Simulation summary

copper titanate (P-1)
functional: r2SCAN+U
free path beyond which half of the heat is carried at 300 K by the Boltzmann equation in r2SCAN+U: 46.0 nm
share of the heat-carrying phonons' scattering that is by four-phonon collisions at 300 K by the Boltzmann equation in r2SCAN+U: 11.3 %

MnGa2O4 (Imma)
functional: r2SCAN+U
free path beyond which half of the heat is carried at 300 K by the Boltzmann equation in r2SCAN+U: 124.1 nm
share of the heat-carrying phonons' scattering that is by four-phonon collisions at 300 K by the Boltzmann equation in r2SCAN+U: 4.9 %
share of the lattice thermal conductivity in r2SCAN+U at 300 K that is left in grains of 50 nm: 38.6 %